DFT results

In3Sc3Se8Zr in R-3m, no. 166, point defect N_Se, 18h site at (0.17, 0.83, 0.57), under the most favorable growth conditions for the defect by r2SCAN+rVV10 with HSE06 band edges => formation energy with Fermi level in mid gap 1.05 eV
CuKSe3Zr in Cmcm, no. 63, point defect V_Se, 8f position, fractional coordinates 0, 0.38, 0.55, synthesis conditions most favouring the defect by r2SCAN with HSE06 band edges (remark: further charges may be stable) => formation energy with Fermi level in mid gap 1.34 eV
HP3-S2Si, point defect Al_Si, at the allowed chemical potentials that minimize its formation energy by r2SCAN with HSE06 band edges (remark: further charges may be stable) => formation energy with Fermi level in mid gap 0.02 eV
ordered AgGa0.5Al0.5Te2 in I-4, no. 82, point defect Ga_Al, at the allowed chemical potentials that minimize its formation energy by r2SCAN+rVV10 with HSE06 band edges => formation energy with Fermi level in mid gap -0.01 eV
ordered Mg0.75Zn0.25O in Cmmm, no. 65, point defect V_O, 4h site at (0.25, 0, 0.5), under the most favorable growth conditions for the defect by r2SCAN with HSE06 band edges (remark: further charges may be stable) => formation energy with Fermi level in mid gap 2.18 eV
O2SrZn in Pnma, no. 62, point defect H_i, at the allowed chemical potentials that minimize its formation energy by r2SCAN with HSE06 band edges => formation energy with Fermi level in mid gap 0.52 eV
Mg2SiSe4 in Pnma, Mg on Si's site, in the growth that favours it most by r2SCAN with HSE06 band edges => formation energy with Fermi level in mid gap 0.92 eV
Ag2MgGeS4 in I-4, Ag on Mg's site, in the growth that favours it most by r2SCAN with HSE06 band edges (remark: further charges may be stable) => formation energy with Fermi level in mid gap 0.10 eV